Simulation summary

[HSE12] lithium peroxide(11-20) (P-6m2), 4.7 Å film: surface electron affinity (EA) = 1.21 eV
[r²SCAN] Mn3ScO6 (Ia-3): V/N = 10.9 Å³/atom